| compound | symmetry | theory | result |
|---|---|---|---|
| Ba2MgIrO6 | R-3m | HSE06 | unit cell volume (hexagonal axes) 819.0 Å³; number of atoms in the cell 60 |
| Nb$_5$W | No. 65 | r²SCAN | unit-cell volume (12 atoms) 210.7 Å³ |
| zabuyelite (Li2CO3) | C2/c | r²SCAN | volume of the conventional unit cell 231.1 Å³; number of formula units Z 4; volume per atom 9.630 Å³ |
| Ta$_2$W$_2$Nb | No. 12 | r²SCAN | unit cell volume (Z = 2) 170.2 Å³ |
| RbTiCl$_5$ | No. 44 | r2SCAN+rVV10 | cell volume V (Z = 2) 485.8 Å³; volume per atom 34.70 Å³ |
| Ga16SnGe7S8 | I-4 | r2SCANh | unit cell volume 1427 Å³; number of formula units Z 2 |
| 10H-ZnS | No. 186 | Stillinger-Weber (force field) | conventional cell volume (20 atoms) 395.0 Å³ |
| TaCl$_4$ | No. 12 | r2SCAN+D4 | conventional cell volume (Z = 4) 500.0 Å³ |
| Al4Si3 | P-4m2 | r²SCAN | cell volume (Z = 3) 365.4 Å³ |
| Nb$_3$V$_3$Fe$_2$ | No. 12 | PET-OMat-S (machine-learned potential) | unit-cell volume 232.3 Å³; number of formula units Z 2 |
| HfAgGa2 | P4/mmm | GGA-PBEsol | volume of the conventional unit cell 67.30 Å³; number of formula units Z 1; volume per atom 16.83 Å³ |
| GaAl$_2$AsP$_2$ | No. 8 | r²SCAN | cell volume V (12 atoms) 254.2 Å³ |
| FeGe$_3$ | No. 2 | r²SCAN | unit cell volume 126.8 Å³; number of atoms in the cell 8 |
| Co$_3$NiSi$_4$ | No. 146 | r²SCAN | cell volume (hexagonal axes) 255.4 Å³; number of formula units Z 3 |
| Ga3SeS2 | Cm | PET-OMAD-S+D3(BJ) (machine-learned potential) | volume of the conventional unit cell (Z = 4) 508.0 Å³; volume per atom 21.17 Å³ |
| Ba$_4$Mn$_3$SnO$_{12}$ | No. 166 | r2SCAN+U | unit cell volume (hexagonal axes) 797.4 Å³; number of atoms in the cell 60 |